{"formula": "CoRuPd2Ge2", "sg": "P-6m2, #187", "xc": "DFT (PBEsol)", "remark": "doubtful", "net magnetic moment [μB per formula unit]": 0.33}
{"formula": "Heusler SnNi2V", "xc": "DFT (PBE)", "remark": "doubtful; other calculations of this phase find no net moment", "total magnetic moment per formula unit [μB]": 0.72}
{"formula": "Cu4RbCl5", "sg": "I-4, #82", "xc": "HSE06 hybrid DFT", "total magnetic moment [μB per formula unit]": 0.00}
{"formula": "InVF6", "sg": "Fm-3m", "xc": "AM05", "magnetic moment per formula unit [μB]": 2.0}
{"formula": "MnP5O15", "sg": "P21/m, #11", "xc": "r2SCAN+U+rVV10", "total magnetic moment [μB per formula unit]": 4.00}
{"formula": "CrTi6C4Nb", "sg": "P-6m2, #187", "xc": "DFT (PBE)", "remark": "another spin order may be lower", "magnetic moment [μB per formula unit]": 2.15}
{"formula": "GdLa3O", "sg": "Pm-3m, #221", "xc": "r2SCAN meta-GGA", "total spin moment per formula unit [μB]": 0.00}
{"formula": "FeTiGe", "sg": "Pnma, #62", "xc": "r2SCAN meta-GGA", "magnetic moment [μB/formula unit]": 2.03}
{"formula": "3C-RuBaO3", "xc": "r2SCAN meta-GGA", "total magnetic moment per formula unit [μB]": 2.26}
{"formula": "Cs3Na2Ti8O18", "sg": "Cm", "xc": "r2SCAN meta-GGA", "magnetic moment [μB/formula unit]": 1.00}
{"formula": "Zr2Se", "sg": "Pnma", "xc": "r2SCAN meta-GGA", "magnetic moment [μB/formula unit]": 0.00}
{"formula": "CuPm", "sg": "Cmcm, #63", "xc": "r2SCAN meta-GGA", "remark": "4f moments left out", "net magnetic moment [μB/formula unit]": 0.00}
{"formula": "Co2Pu", "sg": "Fd-3m, #227", "xc": "r2SCAN meta-GGA", "net magnetic moment [μB/formula unit]": 6.69}
{"formula": "ErTiC4", "sg": "Pmmm", "xc": "DFT (PBEsol)", "remark": "another spin order may be lower", "magnetic moment per formula unit [μB]": 2.38}
{"formula": "Pd3NiO6", "sg": "R3, #146", "xc": "r2SCAN+U", "net magnetic moment [μB per formula unit]": 0.00}
{"formula": "Hf5Mg3O13", "sg": "P-1, #2", "xc": "r2SCAN meta-GGA", "total magnetic moment [μB per formula unit]": 0.00}
{"formula": "FeScIrO6", "sg": "P-31c", "xc": "r2SCAN+U", "magnetic moment [μB per formula unit]": 2.00}
{"formula": "AlTi", "sg": "P-6m2, #187", "xc": "r2SCAN meta-GGA", "remark": "another spin order may be lower", "magnetic moment per formula unit [μB]": 0.64}
{"formula": "Cu2PdNi5", "sg": "I4/mmm, #139", "xc": "DFT-LDA", "remark": "another spin order may be lower", "net moment per formula unit [μB]": 2.61}
{"formula": "(NH4)2Mn(H2P2O7)2·2H2O", "sg": "P-1, #2", "xc": "r2SCAN+U+rVV10", "magnetic moment [μB/formula unit]": 5.00}
{"formula": "Hf2TiVO8", "sg": "Cm", "xc": "LDA+U", "remark": "another spin order may be lower", "total spin moment [μB per formula unit]": 1.00}
{"formula": "In3HgNa4", "sg": "P-4m2, #115", "xc": "r2SCAN meta-GGA", "magnetic moment [μB/formula unit]": 0.00}
{"formula": "ZnCuTi2", "sg": "Cmmm, #65", "xc": "DFT (PBEsol)", "remark": "another spin order may be lower", "total spin moment [μB per formula unit]": 0.82}
{"formula": "CoRh", "sg": "R-3m, #166", "xc": "LDA (VWN)", "remark": "another spin order may be lower", "net magnetic moment [μB/formula unit]": 2.12}
{"formula": "VK4Br6", "sg": "Im-3m, #229", "xc": "r2SCAN+U+rVV10", "net magnetic moment [μB per formula unit]": 0.00}
{"formula": "Ga2TeS2", "sg": "I41md, #109", "xc": "r2SCAN meta-GGA", "net magnetic moment [μB per formula unit]": 0.00}
{"formula": "NiCoZr2", "sg": "Fm-3m, #225", "xc": "r2SCAN meta-GGA", "total magnetic moment [μB/formula unit]": 0.2}
{"formula": "AlCo2Ho2", "sg": "Immm, #71", "xc": "r2SCAN meta-GGA", "remark": "4f moments left out", "net moment per formula unit [μB]": 0.00}
{"formula": "VWS2Te2", "sg": "P-6m2, #187", "xc": "rev-vdW-DF2", "remark": "another spin order may be lower", "magnetic moment [μB/formula unit]": 0.92}
{"formula": "Ni2PtFe", "sg": "F222, #22", "xc": "HSE06 hybrid DFT", "remark": "another spin order may be lower", "magnetic moment per formula unit [μB]": 5.59}
{"formula": "Mo2NbSi6", "sg": "Fmmm, #69", "xc": "r2SCAN+rVV10", "magnetic moment [μB per formula unit]": 0.00}
{"formula": "HfMgSb2O8", "sg": "Cmmm, #65", "xc": "r2SCAN meta-GGA", "magnetic moment [μB per formula unit]": 0.00}